DFT results

Crystal	Space group	Theory	Transition temperature T_c calculated with μ* set to 0.10 [K]	Transition temperature T_c calculated with μ* set to 0.16 [K]
BaZnSn	P63/mmc	DFT (r2SCAN)	0.00	0.00